First-principles data

Calculations on Gd(SH)3 (P6_3/m, No. 176) with r2SCAN yield an in-plane (ab) hole effective mass of 1.2 mₑ and an effective hole mass along the crystallographic c axis of 0.44 mₑ.
Calculations on Nb3SI3Br4 (P3m1) with r2SCAN+rVV10 yield an in-plane (ab) hole effective mass of 6.3 mₑ and an effective hole mass along the crystallographic c axis of 9.5 mₑ.